First-principles data

We ran PBEsol on BaAu₂SnTe₄ (space group I222, no. 23) and found that its volume of the unit cell (Z = 2) is 524.7 Å³.
We ran PET-OMat-S (machine-learned potential) on Hf₂MnFeRu₄ (space group I4/mmm, no. 139) and found that its unit cell volume (Z = 2) is 243.8 Å³.